DFT results

| Crystal | Symmetry | Case | Method | Volume per atom [Å^3/atom] |
|---|---|---|---|---|
| monoclinic Si₂S₃O | #5 | +3% biaxial strain in the (010) plane | PET-OMAD-S (machine-learned potential) | 21.3 |